rev-vdW-DF2 gives NiAs-type PtSn in #194 a cell volume V (Z = 2) of 85.28 Å³ and a volume per atom of 21.32 Å³.
PBE+D3(BJ) predicts that TiSSe in #156 has a volume of the unit cell of 58.11 Å³ and a number of formula units Z of 1.
DFT-r2SCAN gives Rb2NiO2 in #139 a unit cell volume of 225.8 Å³ and a number of atoms in the cell of 10.
DFT-r2SCAN gives Mg3ZnSeTe3 in #6 a volume of the conventional unit cell (8 atoms) of 244.6 Å³ and a volume per atom of 30.57 Å³.
SevenNet-0 (machine-learned potential) gives CrMoAg6S8 in #38 a volume of the unit cell of 738.7 Å³ and a number of formula units Z of 2.
DFT-r2SCAN predicts that Ti3Ta2Nb3 in #71 has a unit cell volume (Z = 2) of 285.0 Å³.
MACE-MPA-0 (machine-learned potential) predicts that RbNa2ReO4 in #82 has a conventional cell volume of 276.6 Å³, a number of formula units Z of 2 and a volume per atom of 17.29 Å³.
DFT-r2SCAN predicts that LiPuS2 in R-3m has a conventional cell volume (hexagonal axes, Z = 3) of 258.6 Å³.
DFT-r2SCAN gives Mn3Ga2C in #213 a volume of the unit cell of 283.7 Å³, a number of formula units Z of 4 and a volume per atom of 11.82 Å³.
DFT-r2SCAN predicts that Y5In in #65 has a conventional cell volume of 366.8 Å³, a number of formula units Z of 2 and a volume per atom of 30.57 Å³.
PET-OMAD-S+D3(BJ) (machine-learned potential) predicts that KHgSb in #194 has a unit-cell volume (6 atoms) of 185.0 Å³ and a volume per atom of 30.84 Å³.
BEEF-vdW gives W4STe7 in #156 a cell volume (12 atoms) of 310.8 Å³.